Computed values

r²SCAN gives a (012)-oriented surface of MnTi$_{4}$N$_{2}$ in Cmcm, no. 63 a γ$_{surf}$ of 2.16 J/m².

r²SCAN predicts that a (0001)-oriented surface of AlTi$_{4}$O$_{2}$ in P6$_{3}$/mmc, no. 194 has a γ$_{surf}$ of 1.94 J/m².

r²SCAN predicts that a (102)-oriented surface of Cu$_{2}$NaAsSe$_{4}$ in I$\bar{4}$2m, no. 121 has a γ$_{surf}$ of 0.29 J/m².

r²SCAN predicts that a (11$\bar{2}$0)-oriented surface of V$_{4}$Al$_{2}$O$_{9}$ in P$\bar{3}$c1, no. 165 has a γ$_{surf}$ of 1.62 J/m².

r²SCAN gives a (010)-oriented surface of double perovskite UMgSr$_{2}$O$_{6}$ a γ$_{surf}$ of 1.09 J/m².

r²SCAN predicts that a (101)-oriented surface of OsPrPO in P4/nmm, no. 129 (top layer P, then OsO) has a γ$_{surf}$ of 1.51 J/m².

r2SCAN+rVV10 predicts that a (102)-oriented surface of CuBaSbF in P4/nmm, no. 129 has a γ$_{surf}$ of 0.61 J/m².

r2SCAN+U gives a (010)-oriented surface of orthorhombic GaFeO$_{3}$ a γ$_{surf}$ of 1.43 J/m².

HSE06 gives a (311)-oriented surface of L12 Ni$_{3}$Pt (5.4 Å thick film) (remark: doubtful: it includes the strain energy of another functional's geometry) a γ$_{surf}$ of 1.58 J/m².

r²SCAN gives a (120)-oriented surface of BeGeN$_{2}$ in Pna2$_{1}$, no. 33 a γ$_{surf}$ of 2.09 J/m².

r2SCAN+rVV10 gives a (111)-oriented surface of C$_{22}$H$_{24}$CuN$_{4}$O$_{4}$ in P$\bar{1}$, no. 2 (top layer half a layer of H, then half a layer of H and H) a γ$_{surf}$ of 0.33 J/m².

r2SCAN+U predicts that a (2$\bar{1}$$\bar{1}$6)-oriented surface of NiHgO$_{3}$ in R$\bar{3}$, no. 148 (spin-restricted) has a γ$_{surf}$ of 1.53 J/m².

r2SCAN+rVV10 predicts that the (102) surface of BaZn2Sb2 in Pnma (remark: perhaps lowered by a distortion) has a γ$_{surf}$ of 0.65 J/m².

As measured, Fe2O3 (haematite, R-3c) has a mean surface energy of 1.357 J/m² (surface free energy in vacuo). r2SCAN+U predicts that the (001) surface of Rh2O3(II)-type Fe2O3 in Pbcn has a γ$_{surf}$ of 1.48 J/m².

r²SCAN gives a (001)-oriented surface of IrSnSe in P2$_{1}$/c, no. 14 a γ$_{surf}$ of 1.05 J/m².

r2SCAN+rVV10 gives a (311)-oriented surface of InCl in Fm$\bar{3}$m, no. 225 (remark: perhaps lowered by a distortion) a γ$_{surf}$ of 0.11 J/m².

MACE-MPA-0 (machine-learned potential) gives a (110)-oriented surface of Al$_{2}$Co$_{3}$Nb in P4/mmm, no. 123 (7.8 Å thick film) a γ$_{surf}$ of 2.04 J/m².

mBEEF predicts that a (11$\bar{2}$0)-oriented surface of AgScTe$_{2}$ in R3m, no. 160 (8.4 Å thick film) (remark: doubtful: it includes the strain energy of another functional's geometry) has a γ$_{surf}$ of 0.33 J/m².

r2SCAN+rVV10 predicts that a (001)-oriented surface of GaIn$_{4}$Mg$_{10}$Na$_{5}$Te$_{20}$ in P2$_{1}$, no. 4 has a γ$_{surf}$ of 0.37 J/m².

r²SCAN gives a (001)-oriented surface of Sn$_{4}$PdNi$_{3}$ in P2$_{1}$/m, no. 11 (spin-restricted) a γ$_{surf}$ of 1.13 J/m².

r²SCAN gives the (101) surface of Al2TeO6 in P42/mnm a γ$_{surf}$ of 1.52 J/m².

r²SCAN predicts that the (101) surface of Zr6C2N in P42/mnm has a γ$_{surf}$ of 2.25 J/m².

optB88-vdW gives the (100) surface of Ag3In in I4/mmm (4.2 Å film) (remark: doubtful: it includes the strain energy of another functional's geometry) a γ$_{surf}$ of 0.92 J/m².

GGA-PBEsol predicts that a (010)-oriented surface of V$_{4}$C$_{3}$ in Cmmm, no. 65 has a γ$_{surf}$ of 2.40 J/m².